Q: What does r2SCAN meta-GGA give for Ba2HoReO6 (space group Fm-3m)?
A: The volume of the unit cell (40 atoms) is 584.0 Å³ and the volume per atom is 14.60 Å³.